Computed values

formula  space group  case  experiment  theory  result
Y₂CuGe₃  Fmmm  -  -  a learned potential, harmonic, on a structure that the potential relaxed and DFT didn't  MLIP ratio of the top to the bottom of the first phonon gap (1 if gapless) 1; E_ZP (ML potential) 29.5 meV per atom; vibrational entropy at 298 K from a machine-learning potential 209.4 J/(mol K)
PdSnGe  Pmn2₁  -  -  PET-MAD, harmonic, on a structure that the potential relaxed and DFT didn't  MLIP ratio of the top to the bottom of the first phonon gap (1 if gapless) 1.1; E_ZP (ML potential) 23.5 meV per atom; vibrational entropy at 298 K from a machine-learning potential 121.5 J/(mol K)
Ta3O4N  P63/m  -  -  PET-MAD, harmonic, on a structure that the potential relaxed and DFT didn't  MLIP ratio of the top to the bottom of the first phonon gap (1 if gapless) 1.02; E_ZP (ML potential) 69.5 meV per atom; vibrational entropy at 298 K from a machine-learning potential 151.2 J/(mol K)
Ni₇B  C2/m  -  -  PET-OMat, harmonic, on a structure that the potential relaxed and DFT didn't  MLIP ratio of the top to the bottom of the first phonon gap (1 if gapless) 1.41; E_ZP (ML potential) 44.7 meV per atom; vibrational entropy at 298 K from a machine-learning potential 205.6 J/(mol K)
Si₂Bi₂Se  P2/m  -  -  PET-MAD, harmonic, on a structure that the potential relaxed and DFT didn't  MLIP ratio of the top to the bottom of the first phonon gap (1 if gapless) 1; E_ZP (ML potential) 33.9 meV per atom; vibrational entropy at 298 K from a machine-learning potential 194.5 J/(mol K)
gamma-Fe₂WO₆  -  -  -  a learned potential, harmonic, on a structure that the potential relaxed and DFT didn't  MLIP ratio of the top to the bottom of the first phonon gap (1 if gapless) 1.03; E_ZP (ML potential) 70.4 meV per atom; vibrational entropy at 298 K from a machine-learning potential 159.3 J/(mol K)
ZrAu₂AsP  Pmmn  -  -  PET-MAD, harmonic, on a structure that the potential relaxed and DFT didn't  MLIP ratio of the top to the bottom of the first phonon gap (1 if gapless) 1.04; E_ZP (ML potential) 27.6 meV per atom; vibrational entropy at 298 K from a machine-learning potential 191.5 J/(mol K)
La₂MgGeO₆  R3̄  -  -  a learned potential, harmonic, on a structure that the potential relaxed and DFT didn't  MLIP ratio of the top to the bottom of the first phonon gap (1 if gapless) 1.01; E_ZP (ML potential) 65.9 meV per atom; vibrational entropy at 298 K from a machine-learning potential 195 J/(mol K)
SbTeSe4  P2/m  -  -  a learned potential, harmonic, on a structure that the potential relaxed and DFT didn't  MLIP ratio of the top to the bottom of the first phonon gap (1 if gapless) 1; E_ZP (ML potential) 20.6 meV per atom; vibrational entropy at 298 K from a machine-learning potential 263.4 J/(mol K)
WO3  P63/m  -  WO3 (P21/c): standard entropy = 75.9 J/(mol K) (298 K)  a learned potential, harmonic, on a structure that the potential relaxed and DFT didn't  MLIP ratio of the top to the bottom of the first phonon gap (1 if gapless) 1.04; E_ZP (ML potential) 77.1 meV per atom; vibrational entropy at 298 K from a machine-learning potential 80.4 J/(mol K)
TiGe₃  P2₁/m  -  -  PET-MAD, harmonic, on a structure that the potential relaxed and DFT didn't  MLIP ratio of the top to the bottom of the first phonon gap (1 if gapless) 1; E_ZP (ML potential) 35.0 meV per atom; vibrational entropy at 298 K from a machine-learning potential 124.4 J/(mol K)
PbCu₇W₈O₃₂  C2  element: Pb  -  a learned potential, harmonic, on a structure that the potential relaxed and DFT didn't  MLIP ratio of the top to the bottom of the first phonon gap (1 if gapless) 1.01; E_ZP (ML potential) 70.8 meV per atom; vibrational entropy at 298 K from a machine-learning potential 950 J/(mol K); Pb phonon band center (MLIP) 96 cm^-1
BaMn₂O₄  P2₁/m  -  -  a learned potential, harmonic, on a structure that the potential relaxed and DFT didn't  MLIP ratio of the top to the bottom of the first phonon gap (1 if gapless) 1; E_ZP (ML potential) 61.8 meV per atom; vibrational entropy at 298 K from a machine-learning potential 144.9 J/(mol K)
BaMg₃Hg₂  C2/m  -  -  a learned potential, harmonic, on a structure that the potential relaxed and DFT didn't  MLIP ratio of the top to the bottom of the first phonon gap (1 if gapless) 1; E_ZP (ML potential) 22.4 meV per atom; vibrational entropy at 298 K from a machine-learning potential 261.6 J/(mol K)
SrHfSnS₅  Pbam  -  -  PET-MAD, harmonic, on a structure that the potential relaxed and DFT didn't  MLIP ratio of the top to the bottom of the first phonon gap (1 if gapless) 1; E_ZP (ML potential) 35.3 meV per atom; vibrational entropy at 298 K from a machine-learning potential 260.0 J/(mol K)
Hf₂GeN₄  Pmma  -  -  PET-MAD, harmonic, on a structure that the potential relaxed and DFT didn't  MLIP ratio of the top to the bottom of the first phonon gap (1 if gapless) 1; E_ZP (ML potential) 73.4 meV per atom; vibrational entropy at 298 K from a machine-learning potential 128.1 J/(mol K)
ZrRhIn  P6̄2m  -  -  a learned potential, harmonic, on a structure that the potential relaxed and DFT didn't  MLIP ratio of the top to the bottom of the first phonon gap (1 if gapless) 1; E_ZP (ML potential) 26.4 meV per atom; vibrational entropy at 298 K from a machine-learning potential 110.7 J/(mol K)
BaCdF₄  Cmc2₁  -  -  a learned potential, harmonic, on a structure that the potential relaxed and DFT didn't  MLIP ratio of the top to the bottom of the first phonon gap (1 if gapless) 1; E_ZP (ML potential) 37.8 meV per atom; vibrational entropy at 298 K from a machine-learning potential 191.4 J/(mol K)
Sr₇Mg₅Cd₁₂SbAs₁₅  P3m1  element: Mg  -  a learned potential, harmonic, on a structure that the potential relaxed and DFT didn't  MLIP ratio of the top to the bottom of the first phonon gap (1 if gapless) 1.05; E_ZP (ML potential) 24.8 meV per atom; vibrational entropy at 298 K from a machine-learning potential 1572 J/(mol K); Mg phonon band center (MLIP) 195 cm^-1; single-axis rms vibrational amplitude of magnesium at 298 K with a machine learning interatomic potential 0.149 Å
CoHf2O5  Cmc21  -  -  PET-OMat, harmonic, on a structure that the potential relaxed and DFT didn't  MLIP ratio of the top to the bottom of the first phonon gap (1 if gapless) 1; E_ZP (ML potential) 63.6 meV per atom; vibrational entropy at 298 K from a machine-learning potential 162.4 J/(mol K)
NiInC  Pm  -  -  PET-MAD, harmonic, on a structure that the potential relaxed and DFT didn't  MLIP ratio of the top to the bottom of the first phonon gap (1 if gapless) 1; E_ZP (ML potential) 74.8 meV per atom; vibrational entropy at 298 K from a machine-learning potential 77.1 J/(mol K)
SrScO₂  P2₁/m  -  -  PET-MAD, harmonic, on a structure that the potential relaxed and DFT didn't  MLIP ratio of the top to the bottom of the first phonon gap (1 if gapless) 1; E_ZP (ML potential) 55.3 meV per atom; vibrational entropy at 298 K from a machine-learning potential 94.0 J/(mol K)
Ba₃FeTiN₄  C2/c  -  -  PET-OMat, harmonic, on a structure that the potential relaxed and DFT didn't  MLIP ratio of the top to the bottom of the first phonon gap (1 if gapless) 1.02; E_ZP (ML potential) 50.3 meV per atom; vibrational entropy at 298 K from a machine-learning potential 258.3 J/(mol K)
IrSiO4  P21  -  -  PET-MAD, harmonic, on a structure that the potential relaxed and DFT didn't  MLIP ratio of the top to the bottom of the first phonon gap (1 if gapless) 1.02; E_ZP (ML potential) 89.9 meV per atom; vibrational entropy at 298 K from a machine-learning potential 90.6 J/(mol K)